First-principles data

formula  space group  case  functional  remark  result
Ca₂GaSi  Amm2  -  MS-B86bl  -  D(E) averaged from about 0.2 eV below to about 0.2 eV above E_F 0.289 states/eV per atom; average Fermi velocity 4.572 10⁵ m/s
YAu₃  Pmmn  Zn-on-Au substitution (site 1 of 2), 1 in every 24 substituted  r2SCAN+SOC  doubtful: it includes the strain energy of another functional's geometry  ΔE_sub 0.3 eV
Li₄ZnGa₂  R3m  (101̄1) surface plane  r2SCAN meta-GGA  -  specific surface energy 0.7 J/m²
LaBi₄Fe₅O₁₅  P1  -  HSE06 hybrid DFT  -  computed SOC-corrected band gap 3.21 eV
BaAgPO₄  P4̄2c  -  vdW-DF-C09  -  directional harmonic mean hole mass ⟨1/m_h*⟩⁻¹ 1.918 m_0; energy per atom referenced to the I4̄ atomic arrangement 71.45 meV atom⁻¹
MgNi₂Pt₉  P4/mmm  -  r2SCAN meta-GGA  -  density of states at the Fermi level 1.04 per eV per atom
BeCu2SiSe4  Amm2  -  optPBE-vdW  -  volume 21 Å³/atom
CsRbPdH₂  R3m  -  r2SCAN+rVV10  -  conduction-band density-of-states effective mass 2.7 m_0; effective density of states in the conduction band at 300 K 1.1e+20 per cm³; energy distance from the lowest conduction band to the next 1.47 eV; effective mass of holes 3.9 m_0; density of states effective mass of holes 12 m_0; N_v at 300 K 1e+21 per cm³
GaN(0001)–Mg interface  -  -  r2SCAN meta-GGA  -  energy per unit interface area -0.89 J/m²
Na₂FeCl₂F₄  C2/m  -  HSE06 hybrid DFT  -  magnitude of the largest Fe magnetic moment within atomic spheres 4.04 Bohr magnetons; magnitude of the largest Cl magnetic moment within atomic spheres 0.47 Bohr magnetons; magnitude of the largest F magnetic moment within atomic spheres 0.11 Bohr magnetons
ZrSeS₂  P2₁/m  -  r2SCAN and r2SCAN+rVV10  -  clamped-ion dielectric permittivity ε(∞) 7.61; ionic permittivity 3.06; refr. index 2.76; double refraction 0.755; reflectance in the transparent region below the gap 0.219; electronic polarisability 14.6 Å³ per formula unit
Ag₃Sc₃ZrS₈  R3̄m  -  r2SCAN + spin-orbit coupling  -  S_undoped(900 K) 273 uV/K